{"compound": "low carnegieite (NaAlSiO4)", "method": "r²SCAN", "nearest neighbours (Si–O) [Å]": 1.62, "nearest neighbours (Al–O) [Å]": 1.74, "nearest neighbours (Na–O) [Å]": 2.33}
{"compound": "Li8Nb2O9", "space_group": "P-1", "system": "point defect Cl(O), crystallographic site 2i, (x, y, z) = (0.42, 0.36, 0.06)", "method": "HSE", "remark": "further charges may be stable", "transition level above valence band (+1/0) [eV]": 4.21, "transition level below conduction band (+1/0) [eV]": 0.73}
{"compound": "ZnSO4", "space_group": "I-4", "method": "r²SCAN", "field gradient Vzz (Zn) [×10²¹ V/m²]": 0.95, "field gradient's asymmetry (Zn)": 0.00, "quadrupole coupling size (Zn) [MHz]": 2.79, "highest NQR line (Zn) [MHz]": 0.838, "field gradient Vzz (S) [×10²¹ V/m²]": -0.44, "field gradient's asymmetry (S)": 0.00}
{"compound": "Sr6SnO8", "space_group": "Fm-3m", "system": "point defect Va(Sn), in the growth regime where the defect forms most readily", "method": "r2SCAN with HSE06 band edges", "formation energy with Fermi level at valence band top (charge -3) [eV]": 10.86, "formation energy with Fermi level at valence band top (charge -4) [eV]": 13.61}
{"compound": "TiPd12In3", "space_group": "P4/mmm", "method": "r²SCAN", "states at the Fermi level [per eV per atom]": 0.60}
{"compound": "Ba2LaBiO6(100) slab", "space_group": "C2/m", "system": "terminated by 2 O, with LaBi beneath, from the bulk band edges", "method": "HSE", "surface ionization energy [eV]": 5.9}
{"compound": "Cs6Rb2HfSnO8", "space_group": "P21", "system": "start: r²SCAN", "method": "G0W0@r2SCAN", "least direct gap by G0W0 from r2SCAN [eV]": 4.91, "excess of the least direct gap over the band gap by G0W0 from r2SCAN [eV]": 0.06}
{"compound": "Cs2Mg(SO4)2·6H2O", "space_group": "P21/c", "method": "r2SCAN + spin-orbit coupling", "valence spin splitting [meV]": 0.00, "valence spin splitting coefficient α [eV Å]": 0.00, "conduction spin splitting [meV]": 0.00, "conduction spin splitting coefficient α [eV Å]": 0.00}
{"compound": "NbNiPt", "space_group": "C2/c", "system": "biaxially strained by +4.5% in the (001) plane", "method": "v2-sregTM", "computed band gap [eV]": 0.0}
{"compound": "ordered Mg0.5Zn0.5S", "space_group": "Pna2_1", "method": "G0W0 with spin-orbit coupling", "computed band gap [eV]": 4.6}
{"compound": "Pm-3m SrMg(110) on Amm2 BaTiO3(100)", "method": "r2SCAN+rVV10", "shortest distance across [Å]": 2.07, "interface dipole [eV]": -1.04}
{"compound": "MnPd2As", "space_group": "Fm-3m", "system": "(100) surface, ending in MnAs over 2 Pd", "method": "r²SCAN", "work function [eV]": 3.6}
{"compound": "YNiAl", "space_group": "Pnma", "method": "r²SCAN", "permittivity at 633 nm (ε1)": -0.95, "permittivity at 633 nm (ε2)": 23}
{"compound": "CaMoSbO6", "space_group": "C2/c", "method": "r2SCAN+U shifted to the HSE06 gap", "refractive index at long wavelengths": 2.09, "electronic permittivity": 4.36, "refractive index at 589 nm": 2.21, "birefringence at long wavelengths": 0.204, "birefringence at 589 nm": 0.302, "onset of direct absorption at 1 per μm [eV]": 2.41}
{"compound": "VTaC2", "space_group": "P4mm", "method": "PET-OMAD-S (machine-learned potential)", "lowest optical phonon at the zone centre (negative if imaginary) [cm⁻¹]": 73.05}
{"compound": "Sm2ZnSi", "space_group": "P4/mmm", "method": "PBEsol+SOC", "net moment [μB/atom]": 2.9}